First-principles data

Compound	Space group	Functional	Result	experimental value
Cd5TeS4	R3m	r2SCAN+rVV10	vib. entropy (50 K) 79 J/(mol K); vib. entropy (100 K) 168 J/(mol K); vib. entropy (200 K) 302 J/(mol K); vib. entropy (298 K) 392 J/(mol K); vib. entropy (600 K) 561 J/(mol K); vib. entropy (1000 K) 687 J/(mol K)	-
Sn3As4	P-43m	r2SCAN+rVV10	vib. entropy (50 K) 42.7 J/(mol K); vib. entropy (100 K) 107.1 J/(mol K); vib. entropy (200 K) 205.1 J/(mol K); vib. entropy (298 K) 270.2 J/(mol K); vib. entropy (600 K) 389.2 J/(mol K); vib. entropy (1000 K) 477.4 J/(mol K)	-
Sn3O4 (tin oxide)	Pbam	r²SCAN	vib. entropy (50 K) 19.6 J/(mol K); vib. entropy (100 K) 55.3 J/(mol K); vib. entropy (200 K) 120.4 J/(mol K); vib. entropy (298 K) 172.9 J/(mol K); vib. entropy (600 K) 282.8 J/(mol K); vib. entropy (1000 K) 368.9 J/(mol K)	-
alphaII-VO5P	-	r2SCAN+rVV10	vib. entropy (50 K) 5.6 J/(mol K); vib. entropy (100 K) 24.5 J/(mol K); vib. entropy (200 K) 66.5 J/(mol K); vib. entropy (298 K) 105.7 J/(mol K); vib. entropy (600 K) 198.1 J/(mol K); vib. entropy (1000 K) 278.6 J/(mol K)	VO5P (phase not stated): standard entropy 125.1 J/(mol K) (298 K)
TiMnRhGe (titanium manganese rhodium germanide)	F-43m	r²SCAN	vib. entropy (50 K) 4.0 J/(mol K); vib. entropy (100 K) 24.0 J/(mol K); vib. entropy (200 K) 70.0 J/(mol K); vib. entropy (298 K) 104.4 J/(mol K); vib. entropy (600 K) 170.8 J/(mol K); vib. entropy (1000 K) 220.8 J/(mol K)	-
La2CuAlS5 (lanthanum copper aluminum sulfide)	Cmc21	r²SCAN	vib. entropy (50 K) 27.0 J/(mol K); vib. entropy (100 K) 87.3 J/(mol K); vib. entropy (200 K) 195.3 J/(mol K); vib. entropy (298 K) 273.6 J/(mol K); vib. entropy (600 K) 423.0 J/(mol K); vib. entropy (1000 K) 535.5 J/(mol K)	-
Zn2WO4	C2/c	r2SCAN+U	vib. entropy (50 K) 18.2 J/(mol K); vib. entropy (100 K) 54.6 J/(mol K); vib. entropy (200 K) 119.0 J/(mol K); vib. entropy (298 K) 169.4 J/(mol K); vib. entropy (600 K) 275.1 J/(mol K); vib. entropy (1000 K) 360.5 J/(mol K)	-
SrCaAl2Si2N6	P1	r²SCAN	vib. entropy (50 K) 7 J/(mol K); vib. entropy (100 K) 32 J/(mol K); vib. entropy (200 K) 101 J/(mol K); vib. entropy (298 K) 168 J/(mol K); vib. entropy (600 K) 330 J/(mol K); vib. entropy (1000 K) 470 J/(mol K)	-
NiCuP2O7	C2	r2SCAN+U	vib. entropy (100 K) 50 J/(mol K); vib. entropy (200 K) 123 J/(mol K); vib. entropy (298 K) 188 J/(mol K); vib. entropy (600 K) 336 J/(mol K); vib. entropy (1000 K) 463 J/(mol K)	-
LaSn intermetallic	Cmcm	r²SCAN	vib. entropy (50 K) 14.6 J/(mol K); vib. entropy (100 K) 39.2 J/(mol K); vib. entropy (200 K) 70.6 J/(mol K); vib. entropy (298 K) 89.8 J/(mol K); vib. entropy (600 K) 124.4 J/(mol K); vib. entropy (1000 K) 149.8 J/(mol K)	-
LuY15O24	C2	r²SCAN	vib. entropy (50 K) 36 J/(mol K); vib. entropy (100 K) 168 J/(mol K); vib. entropy (200 K) 504 J/(mol K); vib. entropy (298 K) 796 J/(mol K); vib. entropy (600 K) 1416 J/(mol K); vib. entropy (1000 K) 1904 J/(mol K)	-
MoB-type WB	-	r²SCAN	vib. entropy (50 K) 2.0 J/(mol K); vib. entropy (100 K) 10.2 J/(mol K); vib. entropy (200 K) 26.2 J/(mol K); vib. entropy (298 K) 39.4 J/(mol K); vib. entropy (600 K) 69.0 J/(mol K); vib. entropy (1000 K) 93.2 J/(mol K)	standard entropy 33.1 J/(mol K) (tetragonal, 298 K)
SiO2	C222	r²SCAN	vib. entropy (50 K) 4.5 J/(mol K); vib. entropy (100 K) 12.3 J/(mol K); vib. entropy (200 K) 29.1 J/(mol K); vib. entropy (298 K) 44.4 J/(mol K); vib. entropy (600 K) 82.2 J/(mol K); vib. entropy (1000 K) 115.8 J/(mol K)	SiO2 (phase not stated): standard entropy 41.5 J/(mol K) (298 K)
Li6PS5I	Cc	r²SCAN	vib. entropy (50 K) 36 J/(mol K); vib. entropy (100 K) 107 J/(mol K); vib. entropy (200 K) 238 J/(mol K); vib. entropy (298 K) 341 J/(mol K); vib. entropy (600 K) 547 J/(mol K); vib. entropy (1000 K) 708 J/(mol K)	-
Cs2AgF4 (cesium silver fluoride)	Cmce	r²SCAN	vib. entropy (50 K) 46.9 J/(mol K); vib. entropy (100 K) 113.4 J/(mol K); vib. entropy (200 K) 208.6 J/(mol K); vib. entropy (298 K) 271.6 J/(mol K); vib. entropy (600 K) 389.2 J/(mol K); vib. entropy (1000 K) 477.4 J/(mol K)	-
LaGaIrO6 (lanthanum gallium iridium oxide)	P-31c	r²SCAN	vib. entropy (50 K) 18.0 J/(mol K); vib. entropy (100 K) 54.0 J/(mol K); vib. entropy (200 K) 126.9 J/(mol K); vib. entropy (298 K) 189.0 J/(mol K); vib. entropy (600 K) 324.0 J/(mol K); vib. entropy (1000 K) 433.8 J/(mol K)	-